compound; symmetry; theory; result
MgH2P2O5; C2; PBE; conventional cell volume (Z = 4) 1002 Å³
Ni₅Co₂Hf₂; C2/m, No. 12; r2SCAN; volume of the unit cell (Z = 2) 226.1 Å³
Ag₄IClBr₂; I-4, No. 82; PBEsol; "unit cell volume 465.8 Å³; number of formula units Z 2; volume per atom 29.11 Å³"
Pb₂AgBrCl₄; C2/m, No. 12; r2SCAN+rVV10; "conventional cell volume 406.7 Å³; number of atoms in the cell 16"
LiYS2; C2/m; r2SCAN+rVV10; "unit cell volume 807.6 Å³; number of atoms in the cell 40; volume per atom 20.19 Å³"
SrRu4Sb12; Im-3; r2SCAN; "unit cell volume 818.7 Å³; number of formula units Z 2"
OsMn; Pm-3m, No. 221; r2SCAN; unit cell volume (Z = 1) 26.90 Å³
LaHBr₂; R3m, No. 160; r2SCAN+D3(BJ); "volume of the unit cell (hexagonal axes) 306.6 Å³; number of formula units Z 3"
PdAu3Ga6; P3m1; MACE-MPA-0 (machine-learned potential); "unit cell volume (Z = 1) 194.2 Å³; volume per atom 19.42 Å³"
Cr₃N₂; R-3m, No. 166; LDA; "unit cell volume (hexagonal axes, Z = 3) 125.6 Å³; volume per atom 8.373 Å³"
Li4Si2Se3S3; P1; PET-OMAD-S (machine-learned potential); "volume of the unit cell 249.8 Å³; number of formula units Z 1"
Be₃Mg₅B₁₂; R-3m, No. 166; PBE; "conventional cell volume (hexagonal axes) 549.6 Å³; number of atoms in the cell 60"
Al₄S₃Se₂Te; Cm, No. 8; rev-vdW-DF2; volume of the unit cell (20 atoms) 425.8 Å³
Th₂SbTe; P4/mmm, No. 123; r2SCAN; unit-cell volume (Z = 1) 115.3 Å³
Ir₇Co; Fm-3m, No. 225; r2SCAN; unit cell volume (Z = 4) 446.4 Å³
In₃PdSr; Pnma, No. 62; r2SCAN; "unit-cell volume (Z = 4) 500.0 Å³; volume per atom 25.00 Å³"
BiCu₃La₃Sb₃; R3c, No. 161; r2SCAN; volume of the unit cell (hexagonal axes, 60 atoms) 1472 Å³
AsSe₂; C2/m, No. 12; r2SCAN+rVV10; unit cell volume (Z = 4) 306.8 Å³
Al3As2Sb; C2221; PBEsol; unit-cell volume (Z = 4) 597.6 Å³
KNbO2(OH)2; Ama2; r2SCAN; "cell volume 349.8 Å³; number of formula units Z 4; volume per atom 10.93 Å³"
Sc₃SiO; Pm-3m, No. 221; WC; "cell volume V (Z = 1) 78.47 Å³; volume per atom 15.69 Å³"
cubic ThO₂; -; r2SCAN; "conventional cell volume (12 atoms) 175.9 Å³; volume per atom 14.66 Å³"
Ga₅InAs₄; R3m, No. 160; r2SCAN+rVV10; volume of the conventional unit cell (hexagonal axes, 30 atoms) 707.4 Å³
Heusler ScCu2In; Fm-3m; r2SCAN; "conventional cell volume 257.4 Å³; number of atoms in the cell 16; volume per atom 16.09 Å³"